Compound  Space group  Functional  Result
magnesium indium tantalum nitride (Mg2InTaN4)  I-42m  r²SCAN  electron eff. mass (ab plane) 0.52 m_e; electron effective mass along c 4.0 m_e
Na2U2O7  C2/m  r2SCAN shifted to the HSE06 gap + SOC  direct absorption edge (α = 1 μm⁻¹) 3.51 eV; computed absorption threshold measured from the band-gap energy 0.38 eV; direct absorption edge (α = 10 μm⁻¹) 4.25 eV; 589 nm absorption coefficient due to k-conserving transitions 0.00 per μm; theoretical maximum power conversion efficiency of a 0.5 μm thick solar cell from direct absorption 1.2 %